- WTa (space group Cm, #8): r2SCAN meta-GGA shear modulus G 84.6 GPa, modulus of elasticity 228 GPa, Poisson's ratio 0.35, density 18 g cm⁻³, K 254 GPa, universal anisotropy 0.10
- CaAl2Te4 (space group Cccm): r2SCAN+rVV10 shear modulus G 16.6 GPa, modulus of elasticity 42.1 GPa, Poisson's ratio 0.27, density 4.56 g cm⁻³, K 30.3 GPa, universal anisotropy 1.9
- Fe<sub>2</sub>Y<sub>3</sub>Si<sub>4</sub> (space group C2/m, #12): r2SCAN meta-GGA shear modulus G 65.9 GPa, modulus of elasticity 162 GPa, Poisson's ratio 0.23, density 4.96 g cm⁻³, K 97.9 GPa, universal anisotropy 0.32
- Co<sub>3</sub>Ti<sub>2</sub>Si<sub>2</sub> (space group R3m, #160): r2SCAN meta-GGA shear modulus G 99.9 GPa, modulus of elasticity 257 GPa, Poisson's ratio 0.29, density 6.22 g cm⁻³, K 199 GPa, universal anisotropy 0.20
- CaAgSe<sub>2</sub>O<sub>6</sub> (space group C2/c, #15): r2SCAN meta-GGA shear modulus G 11.4 GPa, modulus of elasticity 31.6 GPa, Poisson's ratio 0.38, density 4.44 g cm⁻³, K 37.7 GPa, universal anisotropy 8.2
- La<sub>3</sub>B<sub>2</sub>N<sub>5</sub> (space group P2<sub>1</sub>/c, #14): r2SCAN meta-GGA shear modulus G 71 GPa, modulus of elasticity 180 GPa
- Tb<sub>3</sub>H<sub>5</sub>Se<sub>2</sub> (space group P6<sub>3</sub>/mmc, #194): r2SCAN meta-GGA shear modulus G 64 GPa, modulus of elasticity 155 GPa
- TaRuB (space group Pmma): r2SCAN meta-GGA shear modulus G 155 GPa, modulus of elasticity 399 GPa
- RuZrSr<sub>2</sub>O<sub>6</sub> (space group Fm-3m, #225): r2SCAN meta-GGA shear modulus G 86.4 GPa, modulus of elasticity 224 GPa, Poisson's ratio 0.29, density 5.88 g cm⁻³, K 180 GPa, universal anisotropy 0.59
- In<sub>3</sub>AgLa<sub>3</sub>Ge<sub>2</sub> (space group P-62m, #189): r2SCAN meta-GGA shear modulus G 31.6 GPa, modulus of elasticity 81.8 GPa, Poisson's ratio 0.29, density 7.31 g cm⁻³, K 65.2 GPa, universal anisotropy 0.86
- YLa<sub>2</sub>P<sub>3</sub> (space group I4/mmm, #139): r2SCAN+rVV10 shear modulus G 52.2 GPa, modulus of elasticity 129 GPa, Poisson's ratio 0.23, density 4.87 g cm⁻³, K 80.9 GPa, universal anisotropy 0.56
- MgAg2ZnAl (space group P3m1): r2SCAN meta-GGA shear modulus G 33.3 GPa, modulus of elasticity 87.8 GPa, Poisson's ratio 0.32, density 6.06 g cm⁻³, K 78.7 GPa, universal anisotropy 1.1
- C<sub>14</sub>H<sub>18</sub>O<sub>2</sub> (space group P-1, #2): r2SCAN+rVV10 shear modulus G 4.7 GPa, modulus of elasticity 12.4 GPa, Poisson's ratio 0.33, density 1.31 g cm⁻³, K 12.1 GPa, universal anisotropy 2.0
- NOF (space group P212121): r2SCAN+rVV10 shear modulus G 6.6 GPa, modulus of elasticity 16.5 GPa, Poisson's ratio 0.25, density 2.03 g cm⁻³, K 10.9 GPa, universal anisotropy 0.33 [experiment: NOF (solid): density 1.719 g/cm³]
- GeTa3(PO4)6 (space group R3): r2SCAN meta-GGA shear modulus G 47.3 GPa, modulus of elasticity 115 GPa, Poisson's ratio 0.21, density 4.23 g cm⁻³, K 65.1 GPa, universal anisotropy 1.7
- PtNiCaSi<sub>2</sub> (space group I-4m2, #119): r2SCAN meta-GGA shear modulus G 51.4 GPa, modulus of elasticity 135 GPa, Poisson's ratio 0.32, density 7.14 g cm⁻³, K 122 GPa, universal anisotropy 1.1